compound & space group & system & functional & remark & result \\
\hline
rutile tin dioxide & P42/mnm & Sb dopant on a Sn site, in the growth environment that most promotes this defect & r2SCAN with HSE06 band edges & further charges may be stable & defect formation energy of the +1 charge state for E_F at the valence band edge -2.94 eV \\
beta-zirconium nitride bromide & - & Zr-site vacancy, in the growth environment that most promotes this defect & r2SCAN+rVV10 with HSE06 band edges & - & defect formation energy of the +3 charge state for E_F at the valence band edge 4.64 eV; defect formation energy of the +2 charge state for E_F at the valence band edge 4.59 eV; defect formation energy of the +1 charge state for E_F at the valence band edge 5.92 eV; defect formation energy of the 0 charge state for E_F at the valence band edge 7.03 eV; defect formation energy of the -1 charge state for E_F at the valence band edge 8.21 eV; defect formation energy of the -3 charge state for E_F at the valence band edge 10.49 eV \\
Hf2 N2 S1 & Immm & Al dopant on a Hf site, in the growth environment that most promotes this defect & r2SCAN with HSE06 band edges & further charges may be stable & defect formation energy of the +3 charge state for E_F at the valence band edge 2.48 eV; defect formation energy of the +2 charge state for E_F at the valence band edge 2.80 eV; defect formation energy of the +1 charge state for E_F at the valence band edge 3.74 eV; defect formation energy of the -1 charge state for E_F at the valence band edge 3.44 eV \\
gamma-tantalum oxynitride & - & W dopant on a Ta site, 4i site at (0.19, 0, 0.8), under the growth conditions most favorable for the defect & r2SCAN with HSE06 band edges & - & defect formation energy of the -1 charge state for E_F at the valence band edge 4.33 eV \\
Ag1 Ge1 In1 Te4 & I-4 & In-on-Ge antisite defect, in the growth environment that most promotes this defect & r2SCAN+rVV10 with HSE06 band edges & - & defect formation energy of the 0 charge state for E_F at the valence band edge 0.86 eV; defect formation energy of the -1 charge state for E_F at the valence band edge 0.89 eV \\
hafnium(IV) nitride & C2/m & Al dopant on a Hf site, 4i site at (0.23, 0, 0.73), under the growth conditions most favorable for the defect & r2SCAN with HSE06 band edges & - & defect formation energy of the +3 charge state for E_F at the valence band edge 1.56 eV; defect formation energy of the +2 charge state for E_F at the valence band edge 2.49 eV; defect formation energy of the +1 charge state for E_F at the valence band edge 3.37 eV; defect formation energy of the -1 charge state for E_F at the valence band edge 3.88 eV \\
Ag3SbSe2S2 & C2 & V on Sb's site, in the growth that favours it most & r2SCAN+rVV10 with HSE06 band edges & - & defect formation energy of the +2 charge state for E_F at the valence band edge 1.03 eV; defect formation energy of the +1 charge state for E_F at the valence band edge 0.62 eV; defect formation energy of the 0 charge state for E_F at the valence band edge 0.39 eV; defect formation energy of the -1 charge state for E_F at the valence band edge 2.00 eV \\
rhombohedral antimony telluride & R-3m & interstitial Cr atom, in the growth environment that most promotes this defect & r2SCAN+rVV10 with HSE06 band edges & further charges may be stable & defect formation energy of the +4 charge state for E_F at the valence band edge 1.74 eV; defect formation energy of the +3 charge state for E_F at the valence band edge 1.41 eV; defect formation energy of the +2 charge state for E_F at the valence band edge 1.21 eV; defect formation energy of the +1 charge state for E_F at the valence band edge 1.21 eV \\
Mg1 O6 Pd1 Pt2 & Cmmm & Pd-site vacancy, at the chemical potentials of the host's decomposition phases & r2SCAN with HSE06 band edges & - & defect formation energy of the 0 charge state for E_F at the valence band edge 3.40 eV; defect formation energy of the -1 charge state for E_F at the valence band edge 3.71 eV; defect formation energy of the -2 charge state for E_F at the valence band edge 4.45 eV \\
Ag2 Cd1 Se4 Si1 & I-42m & Ag-site vacancy, in the growth environment that most promotes this defect & r2SCAN+rVV10 with HSE06 band edges & - & defect formation energy of the 0 charge state for E_F at the valence band edge 0.51 eV; defect formation energy of the -1 charge state for E_F at the valence band edge 0.60 eV \\
Ca3 In1 P3 & Pnma & P-on-In antisite defect, in the growth environment that most promotes this defect & r2SCAN with HSE06 band edges & further charges may be stable & defect formation energy of the +2 charge state for E_F at the valence band edge 0.60 eV; defect formation energy of the +1 charge state for E_F at the valence band edge 1.29 eV; defect formation energy of the 0 charge state for E_F at the valence band edge 1.91 eV; defect formation energy of the -1 charge state for E_F at the valence band edge 3.04 eV; defect formation energy of the -2 charge state for E_F at the valence band edge 4.32 eV \\
Ba2 O6 Sb1 Sc1 & Fm-3m & Mg dopant on a Sc site, in the growth environment that most promotes this defect & r2SCAN with HSE06 band edges & further charges may be stable & defect formation energy of the -1 charge state for E_F at the valence band edge 1.37 eV \\
Ag1 Cu1 Si1 Te4 Zn1 & I-4 & Cr dopant on a Zn site, in the growth environment that most promotes this defect & r2SCAN+rVV10 with HSE06 band edges & further charges may be stable & defect formation energy of the +1 charge state for E_F at the valence band edge 1.42 eV; defect formation energy of the 0 charge state for E_F at the valence band edge 1.14 eV; defect formation energy of the -1 charge state for E_F at the valence band edge 1.84 eV; defect formation energy of the -2 charge state for E_F at the valence band edge 3.75 eV \\
B1 O12 S3 Y1 & C2/c & Y self-interstitial, in the growth environment that most promotes this defect & r2SCAN with HSE06 band edges & - & defect formation energy of the +3 charge state for E_F at the valence band edge -3.27 eV; defect formation energy of the +2 charge state for E_F at the valence band edge 0.27 eV; defect formation energy of the +1 charge state for E_F at the valence band edge 2.25 eV; defect formation energy of the -2 charge state for E_F at the valence band edge 13.66 eV; defect formation energy of the -3 charge state for E_F at the valence band edge 20.58 eV \\
beta-strontium hafnium sulfide & - & Hf-site vacancy, in the growth environment that most promotes this defect & r2SCAN with HSE06 band edges & - & defect formation energy of the -2 charge state for E_F at the valence band edge 5.35 eV; defect formation energy of the -4 charge state for E_F at the valence band edge 7.22 eV \\
Ba1 Mo4 O16 P2 & I-42m & N dopant on an O site, 8i site at (0.13, 0.13, 0.59), under the growth conditions most favorable for the defect & r2SCAN with HSE06 band edges & - & defect formation energy of the +1 charge state for E_F at the valence band edge 1.28 eV; defect formation energy of the 0 charge state for E_F at the valence band edge 1.95 eV; defect formation energy of the -1 charge state for E_F at the valence band edge 3.93 eV \\